Simulation summary

formula & symmetry & method & result \\
\hline
YScAl2N4 & R-3m & PET-OMAD-S (machine-learned potential) & cell volume V (hexagonal axes, 48 atoms) 502.6 Å³; volume per atom 10.47 Å³ \\
Sr3Ru(CN)4 & Cm & r²SCAN+rVV10 & unit cell volume (Z = 2) 402.5 Å³; volume per atom 16.77 Å³ \\